According to r²SCAN, Zr3HfN4 (Pmm2) has a cell volume V (8 atoms) of 95.56 Å³.

According to HSE, SnZn2Mg3 (P4/mmm, tetragonal) has a cell volume (Z = 1) of 119.9 Å³ and a volume per atom of 19.98 Å³.

At the r²SCAN level, PdNiLaAs2 (P4/nmm, tetragonal) shows a conventional cell volume (Z = 2) of 182.2 Å³.

At the r²SCAN+rVV10 level, SnPtTe (Pca21, orthorhombic) shows a unit cell volume (Z = 4) of 276.7 Å³.

According to r²SCAN, Li4MnSi2S7 (Cc) has a unit cell volume of 1110 Å³, a number of atoms in the cell of 56 and a volume per atom of 19.82 Å³.

At the r²SCAN level, Cu4CoHf (F-43m, cubic) (remark: doubtful) shows a volume of the unit cell (24 atoms) of 313.1 Å³.

According to r²SCAN, AuBa2As (Fm-3m, cubic) has a cell volume (16 atoms) of 508.7 Å³.

At the AM05 level, Cd2HgTe3 (I-4m2) shows a cell volume V of 419.9 Å³ and a number of atoms in the cell of 12.

According to r²SCAN, GaLiTeS (Pna21, orthorhombic) has a unit cell volume of 398.4 Å³ and a number of formula units Z of 4.

At the r²SCAN level, Ga3Zn5 (P4/mmm, tetragonal) shows a cell volume of 123.8 Å³ and a number of formula units Z of 1.

According to r²SCAN, InTa13S2 (P4/mmm, tetragonal) has a cell volume V of 297.8 Å³, a number of formula units Z of 1 and a volume per atom of 18.61 Å³.

At the PET-OMat-S+D3(BJ) (machine-learned potential) level, IrAsTe (Pmn21, orthorhombic) shows a volume of the conventional unit cell (6 atoms) of 122.6 Å³.

At the GGA-PBE level, Nb3Zr2N5 (R-3m, rhombohedral) shows a unit cell volume (hexagonal axes, Z = 3) of 338.9 Å³ and a volume per atom of 11.29 Å³.

According to rev-vdW-DF2, PtSe5SF2 (P1, triclinic) has a unit cell volume (Z = 1) of 195.8 Å³ and a volume per atom of 21.76 Å³.

According to HSE, MoZr3 (Immm, orthorhombic) has a unit cell volume of 168.6 Å³ and a number of atoms in the cell of 8.

According to r²SCAN+rVV10, K2CuCl3 (Pnma) has a unit-cell volume (24 atoms) of 598.6 Å³.

At the r²SCAN+rVV10 level, Mo7Rb3S14Cl3 (P1, triclinic) shows a unit cell volume of 1187 Å³, a number of atoms in the cell of 54 and a volume per atom of 21.99 Å³.

At the AM05 level, spinel Ga2ZnO4 shows a cell volume V (56 atoms) of 588.5 Å³.

According to r²SCAN, ZnCdN12 (P1) has a volume of the conventional unit cell of 210.9 Å³ and a number of atoms in the cell of 14.

According to SevenNet-0+D3(BJ) (machine-learned potential), YTeH (P-6m2, hexagonal) has a cell volume V (3 atoms) of 55.88 Å³.

According to MS2, CeTe3 (Cmcm, orthorhombic) has a volume of the conventional unit cell (Z = 4) of 498.7 Å³.

According to AM05, MgGeP2 (P3m1, trigonal) has a volume of the conventional unit cell (4 atoms) of 92.22 Å³ and a volume per atom of 23.05 Å³.

At the r²SCAN+rVV10 level, Mn2HfSe4 (P2/m) shows a cell volume V of 152.8 Å³, a number of formula units Z of 1 and a volume per atom of 21.83 Å³.

According to r²SCAN, CoLiN (Pmn21, orthorhombic) has a conventional cell volume of 55.99 Å³ and a number of atoms in the cell of 6.